Simulation summary

Q: What does PET-OMat-S (machine-learned potential) give for LiScTa (P63/mmc)?
A: The cell volume (Z = 2) is 111.3 Å³.

Task: estimate the DFT (r2SCAN) result for Hf3ZrIn2C2 (P-6m2).
Answer: cell volume 283.9 Å³ and number of formula units Z 2

Q: What does DFT (r2SCAN) give for InBAl2N4 (P-42m)?
A: The cell volume is 81.97 Å³, the number of formula units Z is 1 and the volume per atom is 10.25 Å³.

Task: estimate the DFT (r2SCAN) result for Nb3Mo (Fm-3m).
Answer: cell volume 276.3 Å³, number of atoms in the cell 16 and volume per atom 17.27 Å³

Task: estimate the DFT (r2SCAN) result for Cu4Si (I4/m).
Answer: cell volume (Z = 2) 115.9 Å³

Task: estimate the r2SCAN+D4 result for GeTe2 (P63mc).
Answer: cell volume (6 atoms) 173.4 Å³ and volume per atom 28.90 Å³

Task: estimate the DFT (PBEsol) result for ScAuGe (P63mc).
Answer: cell volume (6 atoms) 109.2 Å³

Q: What does r2SCAN+SOC give for Nb5Au (Cmmm)?
A: The cell volume (12 atoms) is 212.9 Å³.

Q: What does DFT (r2SCAN) give for UOs2 (P63/mmc)?
A: The cell volume is 212.3 Å³ and the number of formula units Z is 4.

Q: What does WC give for Au2HfSSe2 (C2/m)?
A: The cell volume is 537.5 Å³, the number of formula units Z is 4 and the volume per atom is 22.40 Å³.

Task: estimate the DFT (r2SCAN) result for NaPaTiO5 (C2/c).
Answer: cell volume (32 atoms) 526.1 Å³ and volume per atom 16.44 Å³

Q: What does HISS give for HfTe (P-6m2)?
A: The cell volume is 46.13 Å³ and the number of atoms in the cell is 2.